At the r²SCAN+rVV10 level, monoclinic La4PdTe3 (No. 13) shows an energy above the hull (EAH) of 46 meV atom⁻¹, a cohesive energy E_c of 5.15 eV/atom, a DOS at the Fermi level of 0.59 per eV per atom, an unrenormalised electronic heat capacity coefficient of 11.04 mJ/(mol K²), a ρ_calc of 6.66 g cm⁻³ and a formation energy E_f calculated with spin–orbit coupling (SOC) of -1.537 eV/atom. At the DFT (r2SCAN) level, Sr2NiCu3 (Fmmm) shows an energy above the hull (EAH) of 70 meV atom⁻¹, a cohesive energy E_c of 3.31 eV/atom, a DOS at the Fermi level of 0.42 per eV per atom, an unrenormalised electronic heat capacity coefficient of 5.88 mJ/(mol K²) and a ρ_calc of 5.49 g cm⁻³. According to DFT (r2SCAN), hexagonal Y3RhGa3Ge2 (No. 189) has an energy above the hull (EAH) of 0.0 meV atom⁻¹, a cohesive energy E_c of 4.69 eV/atom, a DOS at the Fermi level of 0.25 per eV per atom, an unrenormalised electronic heat capacity coefficient of 5.40 mJ/(mol K²) and a ρ_calc of 6.84 g cm⁻³. At the DFT (r2SCAN) level, rhombohedral FeIr (No. 166) shows an energy above the hull (EAH) of 80 meV atom⁻¹, a cohesive energy E_c of 6.02 eV/atom, a DOS at the Fermi level of 0.72 per eV per atom, an unrenormalised electronic heat capacity coefficient of 3.40 mJ/(mol K²), a ρ_calc of 15.48 g cm⁻³ and a formation energy E_f calculated with spin–orbit coupling (SOC) of -0.124 eV/atom. At the DFT (r2SCAN) level, monoclinic TaW (No. 12) shows an energy above the hull (EAH) of 32 meV atom⁻¹, a cohesive energy E_c of 8.04 eV/atom, a DOS at the Fermi level of 0.64 per eV per atom, an unrenormalised electronic heat capacity coefficient of 3.04 mJ/(mol K²), a ρ_calc of 17.99 g cm⁻³ and a formation energy E_f calculated with spin–orbit coupling (SOC) of -0.072 eV/atom. At the DFT (r2SCAN) level, tetragonal Y4IrAu3 (No. 123) shows an energy above the hull (EAH) of 34 meV atom⁻¹, a cohesive energy E_c of 5.14 eV/atom, a DOS at the Fermi level of 0.59 per eV per atom, an unrenormalised electronic heat capacity coefficient of 11.12 mJ/(mol K²), a ρ_calc of 10.63 g cm⁻³ and a formation energy E_f calculated with spin–orbit coupling (SOC) of -0.916 eV/atom. According to DFT (r2SCAN), monoclinic NiRh3B2 (No. 12) has an energy above the hull (EAH) of 13 meV atom⁻¹, a cohesive energy E_c of 5.86 eV/atom, a DOS at the Fermi level of 0.57 per eV per atom, an unrenormalised electronic heat capacity coefficient of 8.10 mJ/(mol K²) and a ρ_calc of 9.55 g cm⁻³. According to DFT (r2SCAN), Zr2Co2Ge (C2/c) has an energy above the hull (EAH) of 111 meV atom⁻¹, a cohesive energy E_c of 5.37 eV/atom, a DOS at the Fermi level of 0.78 per eV per atom, an unrenormalised electronic heat capacity coefficient of 9.15 mJ/(mol K²) and a ρ_calc of 7.85 g cm⁻³.